Simulation summary

[r2SCAN+rVV10] La3Te4 [I-43d]: F_vib(50 K) = 16 meV atom⁻¹, F_vib(100 K) = 8 meV atom⁻¹, F_vib(200 K) = -23 meV atom⁻¹, F_vib(298 K) = -66 meV atom⁻¹, F_vib(600 K) = -242 meV atom⁻¹, F_vib(1000 K) = -536 meV atom⁻¹
[r2SCAN+rVV10] BaBe2SnCl8 [R-3]: magnitude of the Be quadrupole coupling constant = 0.102 MHz, max. NQR freq. (Be) = 0.051 MHz, Vzz at the Sn nucleus = -1.43 ×10²¹ V/m², Sn quadrupolar asymmetry parameter ηQ = 0.00
[r2SCAN] amorphous SiO2/HfO2 with an oxide layer of 75% Lu and 25% Zr (remark: a learned potential made the glass): ΔVt = -0.255 V, Δt (thickness added to the stack) = 2.54 Å, excess energy per cation over the crystalline oxide = 0.210 eV
[r2SCAN+rVV10] orthorhombic perovskite SrZrO3 [Pnma], silver-on-zirconium substitution, 1 in 8 (remark: doubtful): net spin magnetization integrated over the cell = 0.111 μ_B, highest spin magnetic moment among all atomic sites = 0.043 μ_B